DFT results

rVV10 gives monoclinic I3 N3 U2 in No. 6 a unit-cell volume of 189.6 Å³ and a number of formula units Z of 1.
PET-OMAD-S (machine-learned potential) predicts that rhombohedral Hg5 S1 Se2 Te2 in No. 160 has a conventional cell volume (hexagonal axes) of 910.5 Å³, a number of formula units Z of 3 and a volume per atom of 30.35 Å³.
r2SCAN meta-GGA gives cubic Mn4 Nb1 V1 in No. 216 a unit-cell volume of 331.2 Å³, a number of atoms in the cell of 24 and a volume per atom of 13.80 Å³.
r2SCAN meta-GGA predicts that triclinic Ac1 B1 N2 in No. 2 has a cell volume (Z = 6) of 335.0 Å³.